Computed values

PBE+D3(BJ) gives Bi2OSCl2 (P-4m2, No. 115) a unit-cell volume of 130.0 Å³ and a number of atoms in the cell of 6.
r²SCAN predicts that Cs2ZnSn3Se8 (P212121) has a volume of the unit cell (Z = 4) of 1924 Å³ and a volume per atom of 34.36 Å³.
r2SCAN+U+rVV10 predicts that CuSeO4 (P-1) has a conventional cell volume of 140.5 Å³ and a number of atoms in the cell of 12.
r2SCAN+U gives NaCoScCl6 (P-31c, No. 163) a unit cell volume (Z = 2) of 430.0 Å³.
PET-MAD-S 1.6+D3(BJ) (machine-learned potential) predicts that LaH2Br (C2/m) has a unit cell volume (16 atoms) of 296.4 Å³.
MACE-MPA-0 (machine-learned potential) gives FeNi3 (P4/mmm, No. 123) (remark: not the ground state) a unit cell volume of 44.64 Å³ and a number of atoms in the cell of 4.
GGA-PBEsol gives CdV2Se4 (Fd-3m, No. 227) a volume of the conventional unit cell (56 atoms) of 1238 Å³.
GGA-PBEsol predicts that Sr2TiSnO6 (I4/m, No. 87) has a conventional cell volume (20 atoms) of 249.6 Å³.
DFT-LDA gives Cs2ZnCl5 (P4/mmm, No. 123) a volume of the unit cell (8 atoms) of 223.2 Å³ and a volume per atom of 27.90 Å³.
vdW-DF-cx predicts that CaMg3H4As4 (P2, No. 3) has a unit cell volume of 223.7 Å³ and a number of formula units Z of 1.
MS0 predicts that BaAg2F8 (I422, No. 97) has a cell volume V of 393.4 Å³, a number of atoms in the cell of 22 and a volume per atom of 17.88 Å³.
GGA-PBEsol gives Mg3ScGaO6 (R3m, No. 160) a cell volume V (hexagonal axes) of 379.6 Å³, a number of formula units Z of 3 and a volume per atom of 11.50 Å³.
GGA-PBEsol predicts that SrLa2Cu3Ag3 (P-62m, No. 189) has a unit cell volume (Z = 1) of 200.3 Å³.
r²SCAN gives Ti2Pt3Ga (P2/m) a volume of the unit cell of 91.08 Å³, a number of formula units Z of 1 and a volume per atom of 15.18 Å³.
optB86b-vdW predicts that L12 TiAl3 (Pm-3m, No. 221) has a unit cell volume (Z = 1) of 62.33 Å³ and a volume per atom of 15.58 Å³.
PET-OMat-S (machine-learned potential) predicts that Na2Li2SSe (P4mm, No. 99) has a unit-cell volume (6 atoms) of 114.3 Å³.
r²SCAN gives ScNi4Be (P6/mmm, No. 191) a unit cell volume of 142.7 Å³ and a number of atoms in the cell of 12.
GGA-PBE gives S (P3_121, No. 152) (remark: doubtful) a volume of the conventional unit cell (3 atoms) of 97.00 Å³ and a volume per atom of 32.33 Å³.
GFN1-xTB (tight binding) gives Al8As7Sb (Pmm2, No. 25) a conventional cell volume of 353.8 Å³ and a number of formula units Z of 1.
optB88-vdW predicts that AgLiTcCl6 (R3, No. 146) has a conventional cell volume (hexagonal axes) of 596.3 Å³ and a number of formula units Z of 3.
r2SCAN+rVV10 predicts that NaLa4Se5 (I4/m, No. 87) has a unit cell volume of 556.6 Å³, a number of atoms in the cell of 20 and a volume per atom of 27.83 Å³.
GGA-PBEsol predicts that InGaYP3 (P6_3mc, No. 186) has a cell volume of 302.7 Å³ and a number of formula units Z of 2.
HSE gives Zn2As2O7 (C2/m) a cell volume V of 263.7 Å³ and a number of atoms in the cell of 22.
PBE+D3(BJ) predicts that montroydite (HgO) (Pnma, No. 62) has a unit cell volume (8 atoms) of 137.6 Å³.